Calculated properties

| crystal | space group | system | theory | mean lattice thermal conductivity at 300 K by the Boltzmann equation in a learned potential [W/(m K)] | lattice thermal conductivity in its best direction at 300 K by the Boltzmann equation in a learned potential [W/(m K)] | lattice thermal conductivity in its worst direction at 300 K by the Boltzmann equation in a learned potential [W/(m K)] | ratio of the best direction's lattice thermal conductivity to the worst's at 300 K by the Boltzmann equation in a learned potential | mean lattice thermal conductivity with one isotope of each element at 300 K by the Boltzmann equation in a learned potential [W/(m K)] | mean width of the phonons, as a share of their frequency, at 300 K by the Boltzmann equation in a learned potential [%] |
|---|---|---|---|---|---|---|---|---|---|
| Ag3Cd3Ga11Te20 | R3 | temperature: 300 | Boltzmann equation in PET-MAD, on a structure that the potential relaxed and DFT didn't | 0.53 | 0.59 | 0.50 | 1.18 | 0.53 | 3.17 |